First-principles data

At the r2SCAN level, CsKH2I4 [I422] shows a unit cell volume of 631.8 Å³ and a number of atoms in the cell of 16.